Simulation summary

compound  symmetry  theory  total spin moment [μB per formula unit]
modified spinel cobalt orthosilicate  -  r²SCAN  0.00
Li3AgBi4Se8  R-3m  r2SCAN+rVV10  0.00
YCoC  P42/mmc  r²SCAN  0.00
CePO4  P21/c  optB88-vdW  1.00